First-principles data

AlAu2Y (Fm-3m, no. 225) was studied in PET-OMat-S (machine-learned potential) (remark: without LO-TO splitting), where its highest zone-center phonon frequency equals 185 cm⁻¹.